Simulation summary

Within r²SCAN, Be2SnSiP4 (space group I-4) (at 600 K) is found to have a phonon frequency at which cumulative κ$_{lat}$ reaches 50% of the total of 60 cm⁻¹ and a phonon frequency at which cumulative κ$_{lat}$ reaches 90% of the total of 176 cm⁻¹.